First-principles data

HfVGe2 in P4/mmm, #123 was studied in GGA-PBEsol (remark: not the ground state), where its cell volume (Z = 1) equals 70.10 Å³ and its volume per atom equals 17.52 Å³.
LaOBr in P4/nmm, #129 was studied in r2SCAN meta-GGA, where its volume of the unit cell (6 atoms) equals 131.2 Å³ and its volume per atom equals 21.86 Å³.